First-principles data

1. Ag1 Ni1 Sr1 Zn1 (R3m, no. 160): PBEsol (remark: doubtful) basal-plane resistivity due to electron-phonon scattering at 300 K 14.96 micro-ohm cm, phonon-limited electrical resistivity ρc at 300 K 64.21 micro-ohm cm, total EPC strength λ 0.376, 300 K electron mean free path 7.640 nm
2. ordered AlAs0.5P0.5 (P-4m2, no. 115): HSE06+SOC Sa (undoped, 900 K) -231 μV K⁻¹, intrinsic Seebeck coefficient along the c axis at 900 K -494 μV K⁻¹
3. Ti2NbRu6Al3 (P-3m1), (10-10) surface, 11.1 Å film: rev-vdW-DF2 (remark: doubtful: it includes the strain energy of another functional's geometry) surface formation energy 2.82 J/m2
4. In8GaPb2 (C2/m): r2SCAN density ρ 7.91 g cm⁻³, atomization energy per atom 2.49 eV/atom, DOS at EF 0.45 per eV per atom
5. Ba1 Ge1 Li2 O4 (I-42m, no. 121), (100) surface, slab thickness = 8.1 Å: HSE06 surface formation energy 0.82 J/m2
6. Cu1 Pt7 (Fm-3m, no. 225): r2SCAN ħω_ph at 50% of cumulative ρ(77 K) 11 meV
7. ordered In0.25Ga0.75Sb (P-43m, no. 215), (210) surface: r²SCAN+rVV10 surface formation energy 0.76 J/m2
8. Ca5 In2 P6 (Pbam, no. 55): r2SCAN energy above the convex hull 6 meV atom⁻¹, atomization energy per atom 3.82 eV/atom, density ρ 3.36 g cm⁻³